Calculated properties

A Re_Si center in Bi2Si3O9 (No. 176) (on 1 of 6 sublattice sites) was studied in hybrid DFT (HSE06), where its theoretical max. energy gap near EF equals 2.396 eV, its theoretical highest occupied to lowest unoccupied eigenvalue gap equals 1.958 eV and its total magnetic moment per cell equals 1 μB.

Within DFT (r2SCAN), the 189Os Mössbauer parameters of TaRuOsAl (No. 216) is found to have an Os IS (vs. 189Ir source) of -0.07 mm/s and an osmium nuclear quadrupole coupling e²Qq of 0.00 mm/s.

Within DFT (r2SCAN), NaSm(SeO3)(SeO4) (No. 14) is found to have a splitting of the top two valence bands of 0.06 eV.

Within MACE-MPA-0 (machine-learned potential), Sc3TiC2 (No. 194) (under 6 GPa pressure) is found to have a volume of 16 Å3/atom.

Within DFT (r2SCAN), Ba and La on each other's sites in BaLa2In2O7 (P42/mnm) (charge: 0) is found to have a formation energy of a close antisite pair of 0.99 eV.

Within r2SCAN+rVV10, C16H14CuO6 (No. 14) is found to have a net magnetic moment of the monolayer of 1 μB per formula unit, a vertical distance between the top and bottom atoms of a layer of 14.71 Å, a relaxation strain of the exfoliated layer of 0.0 %, a d_interlayer (bulk) of 14.95 Å and a distance of closest approach between atoms of different layers of 2.26 Å.

TaVGe2 (No. 11) was studied in DFT (r2SCAN), where its maximum atomic magnetic moment μ_max equals 1.44 μB, its magnetisation μ0M equals 0.00 T, its magnitude of the spin polarization at the Fermi level equals 0.00 % and its ferromagnetic stabilization energy relative to the lowest competing magnetic order equals -5 meV per magnetic atom.

Within r2SCAN, harmonic, Rh4Zn3Ge (No. 123) is found to have a maximum phonon wavenumber at the r2SCAN level of 263 cm⁻¹, a lowest cell-doubling phonon frequency (r2SCAN, negative if imaginary) of 77 cm⁻¹, an upper bound over lower bound of the lowest forbidden phonon frequency range (DFT-r2SCAN, 1 if there is none) of 1, an RMS displacement of Zn along one axis at 0 K (r2SCAN) of 0.0392 Å, a zinc phonon band centre ωav (r2SCAN) of 187 cm⁻¹ and a zinc mean force constant ⟨F⟩ calculated with r2SCAN of 144 N/m.

Within r2SCAN+rVV10, Pm-3m HfIr3(100) on Fm-3m CaS(100), fit 2 is found to have a shortest interfacial contact distance of 2.43 Å and an interface dipole (ID) of 2.46 eV.

Within hybrid DFT (HSE06), HfAu2 (No. 139) is found to have a total magnetic moment per atom of 0.0 μB/atom.

YSc2AlN4 (No. 166) (+0.8% biaxial strain parallel to (10-10)) was studied in PET-OMat-S (machine-learned potential), where its strain energy Es equals 1.726 meV per atom and its mean biaxial stress (tension positive) equals 2.962 GPa.

Within r2SCAN+rVV10, Sc4Te5Se (C2/m) (at 600 K) is found to have a phonon thermal conductivity in the a direction inside one 100 nm grain of 0.92 W/m-K, a κL along b in a single 100 nm grain of 1.7 W/m-K and a lattice contribution to the thermal conductivity along c within one grain of size 100 nm of 0.70 W/m-K.

AlAs/AlAs0.75Sb0.25 on AlAs(001) was studied in HSE06 + SOC, where its CBO (second layer − the first layer) equals -0.0549 eV, its VBO (first layer − the second layer) equals -0.507 eV, its theoretical Eg(first layer) equals 1.99 eV and its theoretical Eg(second layer) equals 1.43 eV.

Within r2SCAN with HSE06 band edges, a Ti_Hf center in monoclinic hafnium oxide (remark: further charges may be stable) is found to have an ε(0/−) − Ev of 3.93 eV, an Ec − ε(0/−) of 1.76 eV and an ε(−/2−) − Ev of 5.03 eV.

A H_i center in half-Heusler HoPdBi was studied in r2SCAN with HSE06 band edges (remark: 4f levels left out), where its ε(0/−) − Ev equals 0.01 eV and its Ec − ε(0/−) equals 0.13 eV.

Within DFT (r2SCAN), ordered Hf0.75Ti0.25Si (No. 6) is found to have a DOS(EF) (with SOC) of 0.20 per eV per atom and a cohesive energy with SOC of 5.99 eV per atom.